DFT results

Cd₂OTe in I-42d, tin substituting for cadmium (Sn_Cd)
functional: a hydrogen-like model (on r2SCAN's band mass)
remark: a hydrogen-like estimate
donor ionisation energy EC − ED calculated with HSE06: 0.00 eV
distance of the deepest charge transition level from the closer band edge, calculated with HSE06: 0.02 eV

MgZn₂Te₃ in Cc, indium substituting for magnesium (In_Mg)
functional: the study of a defect in HSE06 (with r2SCAN+rVV10's lattice and size correction)
donor ionisation energy EC − ED calculated with HSE06: 0.52 eV
HSE06 defect acceptor level above the VBM: 2.06 eV
distance of the deepest charge transition level from the closer band edge, calculated with HSE06: 0.52 eV

RhSbTe in P2₁3, tellurium antisite on the antimony site (Te_Sb)
functional: a hydrogen-like model (on r2SCAN+rVV10's band mass)
remark: a hydrogen-like estimate
donor ionisation energy EC − ED calculated with HSE06: 0.03 eV
distance of the deepest charge transition level from the closer band edge, calculated with HSE06: 0.03 eV

γ-InSe in R3m, interstitial H
functional: the study of a defect in HSE06 (with r2SCAN+rVV10's lattice and size correction)
donor ionisation energy EC − ED calculated with HSE06: 0.35 eV
HSE06 defect acceptor level above the VBM: 0.80 eV
distance of the deepest charge transition level from the closer band edge, calculated with HSE06: 0.35 eV
HSE06 defect formation energy of interstitial hydrogen in the +1 charge state (Fermi level at the VBM, H₂ gas reservoir): 1.16 eV